Within DFT-LDA, a Te atom occupying a Se lattice site in Mo₃VS₆Se₂ (Imm2, #44) (1 in 4) (remark: doubtful) is found to have a N(E) within ~0.4 eV of EF of 0.350 states/eV per atom.
Within r2SCAN meta-GGA, Bi₂B₈O₁₅ (P1̄, #2) is found to have a B/G ratio of 1.35, a compressional wave velocity of 3.86 km s⁻¹, a S-wave velocity VS of 2.36 km s⁻¹, an average sound velocity of 2.60 km s⁻¹, a Debye characteristic temperature of 338 K and a minimum lattice contribution to the thermal conductivity of 0.91 W/(m·K).
Within HISS, Ti₂CoNiSi₂(010) (Pmc2₁, #26) (6.9 Å film) is found to have a calculated band gap of 0.00 eV.
Bi2Te2Se (P21/m) was studied in r2SCAN+rVV10 and r2SCAN, where its electron polaron coupling constant α equals 0.561, its polaron binding energy for electrons equals 7.7 meV, its polaron-renormalized electron effective mass equals 0.16 m₀ and its mean polar LO phonon energy equals 14 meV.
Within r2SCAN meta-GGA, 2H-AlP is found to have a calculated band gap of 2.30 eV. When AlP (phase not stated) is measured, the band gap is 2.45 eV (approximate).
fibrous red phosphorus (P) was studied in r2SCAN+rVV10, where its averaged P self-IFC equals 193 N/m.
Tl₂HfI₂Br₄ (C2/m, #12) was studied in r2SCAN+rVV10, where its calculated smallest direct band-gap energy Eg,dir equals 2.94 eV and its calculated band gap with SOC equals 2.72 eV.
Within r2SCAN+rVV10, C₁₂H₁₄AgN₃O₃S (Pc, #7) is found to have a shear elastic modulus of 9.1 GPa, a Young's modulus (Y) of 23.8 GPa, a Poisson ratio of 0.31, a ρ_calc of 2.02 g/cc, a bulk modulus −V(∂P/∂V) of 17.7 GPa and a Ranganathan–Ostoja-Starzewski anisotropy index of 3.0.
Within r2SCAN+rVV10, Ba2AmS6 (P42/nmc) is found to have an enthalpy of formation of -1.69 eV/atom.
Within HSE06 hybrid DFT, Ga substituting for Cd (3-fold site) in Cd3Tl2Sb3 (P-1) (1 in 12) (remark: doubtful: it includes the strain energy of another functional's geometry) is found to have a substitution energy of 0.58 eV.
Within r2SCAN meta-GGA, CaIr₂O₆(100) (Pnma, #62) (top layer 2 O, then O) is found to have an outward relaxation of surface O atoms relative to the slab center of 0.91 angstrom.
Within HSE03, SrSn2Se3 (P-3m1) is found to have a calculated lowest direct bandgap of 0.644 eV.
Within r2SCAN+U, Ag₃PuI₂F₆ (C2/m, #12) is found to have an avg. Bader vol. (Ag) of 22.9 Å3, an avg. Bader vol. (Pu) of 14.9 Å3, an avg. Bader vol. (I) of 40.8 Å3 and an avg. Bader vol. (F) of 16.3 Å3.
Within r2SCAN meta-GGA, BaPdAg (C2/m, #12) is found to have a Fermi-level DOS projected onto Ba 5d orbitals (per eV per Ba atom) of 0.52, a Fermi-level DOS projected onto Pd 4d orbitals (per eV per Pd atom) of 0.20 and a Fermi-level DOS projected onto Ag 4d orbitals (per eV per Ag atom) of 0.042.
Within r2SCAN with HSE06 band edges, a La atom occupying a Sr lattice site in Sr₂YAg₅S₆ (C2/m, #12) (in the growth that favours it most) (remark: further charges may be stable) is found to have a defect formation energy of the +1 charge state for EF at the valence band edge of -0.62 eV.
Within PET-OMAD-S (machine-learned potential), Pd₄Au₃Sn (I4/mmm, #139) (remark: without LO-TO splitting) is found to have a highest optical phonon frequency at Γ of 193 1/cm.
Within HSE06 hybrid DFT, Sc₆SiGeC₂ (Fm3̄m, #225) is found to have a B0 of 115 GPa.
Within HSE06 hybrid DFT, MgNiFeRuO₆ (R3, #146) is found to have a calculated smallest direct band-gap energy Eg,dir of 2.29 eV.
CsInI4 (P21/c) was studied in HSE06 hybrid DFT, where its calculated smallest direct band-gap energy Eg,dir equals 3.15 eV, its calculated band gap with SOC equals 2.94 eV and its calculated minimum direct band gap with spin-orbit coupling equals 2.94 eV.
Within DFT (PBEsol), CaCo₂AsP (I4mm, #107) is found to have a total magnetic moment per atom of 0.22 Bohr magnetons per atom.
Within r2SCAN meta-GGA, YPt₂Zn₃ (P6/mmm, #191) is found to have an EFG Vzz (Y) of 16.1 ×10²¹ V/m², a η of the EFG at Y of 0.00, an EFG Vzz (Zn) of 8.24 ×10²¹ V/m², a η of the EFG at Zn of 0.62, an absolute value of eQV_zz/h at the zinc nucleus of 24.3 MHz and a highest NQR transition frequency for Zn of 6.85 MHz.
YCo₃O₆ (C2/m, #12) was studied in r2SCAN+U, where its elastic constant C11 equals 359 GPa, its elastic constant C12 equals 96.0 GPa, its elastic constant C13 equals 89.5 GPa, its elastic constant C22 equals 367 GPa, its elastic constant C23 equals 93.5 GPa and its elastic constant C33 equals 267 GPa.
CaLa₄Y₄ (P1̄, #2) was studied in r2SCAN meta-GGA, where its DOS(EF) equals 0.98 per eV per atom.
A Ge atom occupying a N lattice site in Al₃NP₂ (Imm2, #44) (1 in 9) was studied in r2SCAN+D3(BJ), where its total magnetic moment per cell equals 0.926 Bohr magnetons and its maximum local spin moment equals 0.212 Bohr magnetons.
Within r2SCAN shifted to the HSE06 gap with spin–orbit coupling, CaBi2TiO6 (R3) is found to have a direct absorption onset at α = 1 μm⁻¹ of 3.58 eV, a calculated E_onset − Eg of 0.00 eV, a direct absorption onset at α = 10 μm⁻¹ of 3.62 eV, a direct absorption coefficient at 589 nm of 0.00 per μm and a photovoltaic efficiency limit of a 0.5 μm film from direct optical transitions of 1.0 %.
Within r2SCAN meta-GGA, IrCu (P6₃/mmc, #194) (no spin) is found to have an enthalpy of formation of 0.07 eV/atom.
CN3SO2F3 (P21/c) was studied in r2SCAN+rVV10 shifted to the HSE06 gap, where its real part of the refractive index at 589 nm with the electric field 23° off the a axis equals 1.49, its n (E ∥ b, λ = 589 nm) equals 1.55 and its refractive index at 589 nm at 40° to the c axis equals 1.82.
Within r2SCAN meta-GGA, HfRh₂ (Cmmm, #65) is found to have a minimum eigenvalue of the electron-phonon resistivity tensor ρe-ph at room temperature of 11.28 μΩ cm.
Within r2SCAN+rVV10, M'-type GdTaO₄(001) covered by tetragonal Hf₅Te₄(110) is found to have a minimum atom–atom distance between film and substrate of 2.16 angstrom and an interfacial dipole of 0.17 eV.
RhPd₃Ge₂ (Pmc2₁, #26) was studied in r2SCAN meta-GGA, where its real permittivity ε′ at 633 nm equals -0.12 and its absorptive part ε2 of the complex permittivity for 633 nm light equals 22.
Within r2SCAN meta-GGA, AgBiMo₂O₈ (I4̄m2, #119) is found to have a volume per atom of 15.4 Å³ per atom.
The (11-20) surface of PbS (P63/mmc) (12.2 Å film) was studied in HSE06 hybrid DFT, where its calculated lowest direct bandgap equals 1.251 eV. Measurements on bulk PbS (rocksalt, Fm-3m) find a smallest direct gap of 0.41 eV (300 K).